Crystal & Space group & Method & Result \\
\hline
NaPrSe$_2$ & R-3m & DFT (PBEsol) & cell volume (hexagonal axes) 317.2 Å³; number of atoms in the cell 12 \\
CaNi$_2$P$_2$ & I4/mmm & DFT (PBEsol) & cell volume (10 atoms) 138.4 Å³; volume per atom 13.84 Å³ \\
CaC2-type lanthanum carbide & - & PBE0 & unit cell volume 101.7 Å³; number of atoms in the cell 6 \\
Ti4MoPd & P4/mmm & DFT (PBEsol) & cell volume 93.40 Å³; number of formula units Z 1; volume per atom 15.57 Å³ \\